DFT results

With r2SCAN shifted to the HSE06 gap + spin-orbit coupling, we obtain for PbThF₆ (P2/c, #13) a direct-transition absorption onset at α = 1 × 10⁴ cm⁻¹ of 6.64 eV, a calculated onset–gap separation (E_onset − E_gap) of 0.09 eV, a direct-transition absorption onset at α = 10 × 10⁴ cm⁻¹ of 6.71 eV, a coefficient of direct absorption for 589 nm light of 0.00 per μm and an ideal solar cell efficiency η (thickness L = 0.5 μm, direct absorption) of 0.0 %. Calculations on K2Th(AsO4)2 (P21/c) with r2SCAN shifted to the HSE06 gap yield a direct-transition absorption onset at α = 1 × 10⁴ cm⁻¹ of 6.35 eV, a calculated onset–gap separation (E_onset − E_gap) of 0.17 eV, a direct-transition absorption onset at α = 10 × 10⁴ cm⁻¹ of 6.94 eV, a coefficient of direct absorption for 589 nm light of 0.00 per μm and an ideal solar cell efficiency η (thickness L = 0.5 μm, direct absorption) of 0.0 %. With r2SCAN+rVV10 shifted to the HSE06 gap, we obtain for KAlS₂ (C2/c, #15) a direct-transition absorption onset at α = 1 × 10⁴ cm⁻¹ of 5.02 eV, a calculated onset–gap separation (E_onset − E_gap) of 0.43 eV, a direct-transition absorption onset at α = 10 × 10⁴ cm⁻¹ of 5.49 eV, a coefficient of direct absorption for 589 nm light of 0.00 per μm and an ideal solar cell efficiency η (thickness L = 0.5 μm, direct absorption) of 0.0 %. Calculations on Cs₂ThBr₄Cl₂ (C2/m, #12) with r2SCAN+rVV10 shifted to the HSE06 gap yield a direct-transition absorption onset at α = 1 × 10⁴ cm⁻¹ of 5.50 eV, a calculated onset–gap separation (E_onset − E_gap) of 0.24 eV, a direct-transition absorption onset at α = 10 × 10⁴ cm⁻¹ of 5.74 eV, a coefficient of direct absorption for 589 nm light of 0.00 per μm and an ideal solar cell efficiency η (thickness L = 0.5 μm, direct absorption) of 0.0 %.